Simulation summary

Mo4Hf9B in P6_3/mmc, (21-30) face by DFT-r2SCAN → surface energy 2.4 J/m2
Al2Mo3W3 in R32, (10-10) face, 8.1 Å thick film by HISS → density of states within about 0.2 eV of the Fermi level 0.448 states/eV per atom
In5PSb4 in I-4 by vdW-DF-cx → energy of formation -0.1 eV/atom
Au5Sc4Ca in P4/mmm by DFT-r2SCAN → electrons per atom (filled shells, Sc 3d) 1.9, band centre from the Fermi level (filled shells, Sc 3d) -2.46 eV, electrons per atom (filled shells, Au 5d) 9.6, band centre from the Fermi level (filled shells, Au 5d) -5.12 eV